## TaIrSi (F-43m)
BEEF-vdW results
lowest optical phonon at the zone centre (negative if imaginary): 194.0 cm⁻¹

## rhombohedral CaPd2Sn (R-3m)
PET-MAD-S 1.6 (machine-learned potential) results
lowest optical phonon at the zone centre (negative if imaginary): 64.86 cm⁻¹

## orthorhombic LaAgGa2Al (Imm2)
DFT (PBEsol) results
lowest optical phonon at the zone centre (negative if imaginary): 73.26 cm⁻¹
electron-phonon coupling constant λ: 0.282
electrons' mean free path at 300 K: 11.28 nm

## tetragonal YbNi2Si2 (I4/mmm), +1.5% biaxial strain in the (100) plane, other dimensions held
DFT (r2SCAN) results
lowest optical phonon at the zone centre (negative if imaginary): 123.0 cm⁻¹

## cubic ScAgCuZn (F-43m)
DFT (LDA) results
lowest optical phonon at the zone centre (negative if imaginary): 105.0 cm⁻¹

## Zn6SeSTe4 (I222)
DFT (PBEsol) results
lowest optical phonon at the zone centre (negative if imaginary): 43.63 cm⁻¹

## trigonal Zn5S4Te (P3m1), -3% uniaxial strain along [1-100], other dimensions held
PET-OMAD-S (machine-learned potential) results
lowest optical phonon at the zone centre (negative if imaginary): 20.19 cm⁻¹

## cubic ZnAu2Sn (Fm-3m)
HISS+SOC results
lowest optical phonon at the zone centre (negative if imaginary): 55.27 cm⁻¹